crystal, space group, functional, density of states at the Fermi energy [per eV per atom]
Pb6BiSb2I3, C2/m, r2SCAN+rVV10, 0.006